First-principles data

Hf3P2S3 (space group R-3m) | r2SCAN+rVV10 | unit cell volume (hexagonal axes) 524.6 Å³ | number of atoms in the cell 24
KScAg4O4 (space group I-4m2) | SevenNet-l3i5 (machine-learned potential) | unit cell volume (Z = 2) 326.6 Å³ | volume per atom 16.33 Å³
gallium(II) sulfide (GaS) (space group C2/m) | rVV10 | unit cell volume (24 atoms) 537.8 Å³ | volume per atom 22.41 Å³
SrHgPCl (space group Pmm2) | PW91 | unit cell volume 109.5 Å³ | number of atoms in the cell 4
hafnium germanate (HfGeO4) (space group P-4m2) | PBEsol | unit cell volume (6 atoms) 62.63 Å³ | volume per atom 10.44 Å³
diamond (carbon) | r²SCAN | unit cell volume (8 atoms) 45.13 Å³
TiNbAlN (space group P-6m2) | PET-MAD-S 1.6 (machine-learned potential) | unit cell volume (Z = 2) 108.7 Å³
mercury selenide (HgSe) (space group R3m) | SevenNet-0 (machine-learned potential) | unit cell volume (hexagonal axes) 741.1 Å³ | number of atoms in the cell 24
Mg5CuNi2O8 (space group P4/mmm) | PBEsol (remark: doubtful) | unit cell volume 146.4 Å³ | number of formula units Z 1 | volume per atom 9.150 Å³
NaInTe2 (space group I4/mcm) | PBEsol | unit cell volume (Z = 4) 481.2 Å³
trilithium heptaphosphide (Li3P7) (space group R3m) | r²SCAN | unit cell volume (hexagonal axes) 628.2 Å³ | number of formula units Z 3 | volume per atom 20.94 Å³
In5ScN6 (space group Cm) | GFN1-xTB (tight binding) | unit cell volume (24 atoms) 347.2 Å³